Calculated properties

formula, symmetry, theory, result
AlNi₂Ca, "R3̄m, rhombohedral", rSCAN, "cell volume V (hexagonal axes, Z = 3) 216.1 Å³"
B4 MgSe, -, DFT-PBEsol, cell volume V 104.6 Å³; number of formula units Z 2